First-principles data

Within r2SCAN, HgO4W (space group C2/c) is found to have a calculated minimum direct energy gap of 3.03 eV and a calculated band gap with SOC of 2.67 eV.
Br6Ca2Hg (space group C2/m) was studied in HSE06, where its calculated minimum direct energy gap equals 3.27 eV, its calculated band gap with SOC equals 2.96 eV and its calculated minimum direct band gap with spin-orbit coupling equals 3.17 eV.